Formula	Space group	System	Method	Remark	Result
Hf4Co2IrCu	R-3m, No. 166	-	r2SCAN meta-GGA	-	d ln M/d ln V 1.62; bulk modulus 163 GPa
Hf2ZrB6	P6/mmm	-	r2SCAN meta-GGA	-	density of electronic states at εF 0.083 per eV per atom
Ba3Si2As4	C2/c	-	r2SCAN+rVV10	-	distance to the convex hull 89 meV per atom; cohesive energy (E_coh) 4.08 eV per atom; calculated density 4.98 g cm⁻³
C12H8CdN8	C2/c, No. 15	-	r2SCAN+rVV10	-	pressure coefficient of the band gap dE_g/dP 52.1 meV/GPa; calculated band gap volume deformation potential -0.86 eV; calculated slope of the minimum direct gap vs. ln(V/V0) -0.97 eV; bulk modulus 16.5 GPa
cubic La2O3(110) covered by trigonal BaMg2P2(0001)	-	-	r2SCAN+rVV10	-	work of separation 1.19 J/m2; minimum atom–atom distance between film and substrate 1.96 Å; interface dipole 1.65 eV
CaPtF6	C2/m	-	HSE06 hybrid DFT	-	calculated smallest direct gap 4.90 eV; calculated SOC-corrected band gap 4.68 eV; calculated smallest direct gap including spin–orbit coupling (SOC) 4.68 eV
Ta5Nb4In2	C2/m, No. 12	-	r2SCAN meta-GGA	-	free-carrier plasma energy without interband screening 3.58 eV; minimum Drude plasma frequency over polarization directions 2.32 eV; energy of the lowest plasmon mode 20.06 eV; −Re(ε)/Im(ε) at a wavelength of 633 nm 0.07; solar energy absorption of an opaque layer 39 %; daylight transmission at 10 nm thickness 21 %
BiSn2Te3	Cmcm	(021) surface	r2SCAN+rVV10	-	surface energy γ 0.33 J/m2
LiAlSe2	Pna21	electrons	HSE06 + SOC	-	largest ratio of power factor to scattering time at 300 K 18 ×10¹⁰ W/(m K² s); largest ratio of power factor to scattering time at 600 K 37 ×10¹⁰ W/(m K² s)
Ca2Ti3O8	C2/m, No. 12	titanium on the calcium site	r2SCAN with HSE06 band edges	further charges may be stable	free-to-bound emission linewidth at 300 K (electron capture in charge state +3) 0.82 eV
CsCuZrSe3	Cmcm, No. 63	electron carriers	HSE06 + SOC	-	Seebeck coefficient α for a doping density of 1e+18/cm³ at 900 K -490 μV K⁻¹; Seebeck coefficient α for a doping density of 1e+19/cm³ at 900 K -503 μV K⁻¹; Seebeck coefficient α for a doping density of 1e+20/cm³ at 900 K -307 μV K⁻¹; Seebeck coefficient α for a doping density of 1e+21/cm³ at 900 K -108 μV K⁻¹
CrFe2Rh3	Cmmm, No. 65	-	r2SCAN + SOC	-	magnetization due to electron spin 1.29 T